When LaZrCo2Si2 (P-3m1) is calculated with r2SCAN meta-GGA, the average volume per atom is 17.7 Å^3/atom. We ran r2SCAN+D3(BJ) on AgCu3Zn4 (P4/mmm, #123) and found that its computed band gap is 0.00 eV. We ran r2SCAN meta-GGA on LuAgPb (P-62m, #189) and found that its average volume per atom is 23.6 Å^3/atom. We ran r2SCAN meta-GGA on NiPdPt2 (P4/mmm, #123) and found that its shear modulus of elasticity is 91.1 GPa, its Young modulus is 241 GPa, its Poisson's ratio σ is 0.33, its D_calc is 16.3 g/cm3, its K is 230 GPa and its universal anisotropy index A^U is 0.42. When Mg14CdZnO16 (Pmmm, #47) (at 600 K) is calculated with r2SCAN meta-GGA, the cubic force at classical thermal amplitudes (% of harmonic) is 19 and the percent of heat-carrying phonon scattering due to four-phonon processes is 10. We ran r2SCAN meta-GGA on Ti3SnN2 (P63/mmc, #194) and found that its ρλ figure of merit along the worst transport axis is 13.4 ×10⁻¹⁶ Ω m². We ran r2SCAN+U on SrMn2F6 (P-31m) and found that its net magnetization is 1.11 Bohr magnetons per atom. We ran r2SCAN meta-GGA on TaFeNi (Imma) and found that its plasma energy ħω_p is 2.55 eV, its rms electron group velocity at E_F is 1.65 ×10⁵ m/s, its product of electrical resistivity ρ and carrier mean free path λ is 13.8 ×10⁻¹⁶ Ω m², its smallest principal plasma frequency is 2.32 eV, its largest principal value of ω_p is 2.83 eV and its ρ_0λ along the best axis is 11.5 ×10⁻¹⁶ Ω m².